First-principles data

Task: estimate the r2SCAN meta-GGA result for W3OsC2 (P-6m2, hexagonal).
Answer: mass density 17.70 g/cm3, energy relative to competing phases 60 meV/atom, E_coh 7.94 eV/atom and total density of states (TDOS) at E_F 0.31 per eV per atom

Task: estimate the r2SCAN+rVV10 result for YScTe2 (R-3m, rhombohedral).
Answer: centroid of the occupied Te 5p PDOS (E_F = 0) -4.69 eV

Q: What does HSE06 hybrid DFT give for Rb3DyY2Se6 (C2/m, monoclinic) (remark: 4f levels left out)?
A: The calculated smallest direct gap is 3.26 eV.

Q: What does GW (G0W0 from r2SCAN) give for MnCr2Se4 (C2/m, monoclinic)?
A: The calculated band gap is 1.40 eV.

Task: estimate the r2SCAN+rVV10 result for ordered CsSr0.5Ca0.5Br3 (Fm-3m, cubic).
Answer: E above hull 22 meV/atom, E_coh 3.72 eV/atom and mass density 3.75 g/cm3

Q: What does MACE-MPA-0 (machine-learned potential) give for TiNbVW (F-43m, cubic) (P = 6 GPa)?
A: The cell volume per atom is 15.5 Å^3/atom.

Task: estimate the r2SCAN meta-GGA result for a random alloy of Ta2O4.833Se0.167 (C2/c).
Answer: ΔE_mix 61.8 meV/atom, regular solution parameter Ω 2.685 eV per shared site, mass density 8.68 g/cm3 and (V − V_Vegard)/V_Vegard 0.5 %

Q: What does r2SCAN meta-GGA give for LaAgAl2 (R-3m, rhombohedral) (remark: metallic, and in good metals electrons carry most of the heat)?
A: The bulk modulus divided by modulus of rigidity is 2.16, the speed of longitudinal sound waves is 4.62 km s⁻¹, the v_t is 2.47 km s⁻¹, the mean acoustic wave velocity is 2.76 km s⁻¹, the Debye temp. is 297 K and the κ_min is 0.69 W/(m·K).

Q: What does r2SCAN meta-GGA give for SrAl3 (P63/mmc)?
A: The unscreened plasma energy of the conduction electrons is 4.02 eV, the lowest bare plasma energy over all polarisations is 3.95 eV, the lowest plasmon frequency is 12.91 eV, the LSPR quality factor −ε′/ε″ (λ = 633 nm) is 0.42, the solar absorptance of an opaque sample is 30 % and the visible light transmittance of a 10 nm film is 19 %.

Task: estimate the r2SCAN+rVV10 result for InCrTe2 (R3m, rhombohedral).
Answer: modulus of the Cr atomic spin moment with SO coupling 3.37 μB

When NaHS (trigonal, R-3m) is measured, the formation enthalpy is -236 kJ/mol (298 K).
Task: estimate the r2SCAN meta-GGA result for NaHS (C2, monoclinic) (remark: doubtful).
Answer: enthalpy of formation -0.82 eV/atom

Q: What does r2SCAN meta-GGA give for YPd5Sn2 (Immm, orthorhombic)?
A: The bulk modulus is 126 GPa.